Simulation summary

Crystal	Symmetry	Theory	Magnetic moment per atom [μB/atom]
InKI2	P4/mmm, tetragonal	r²SCAN	0.00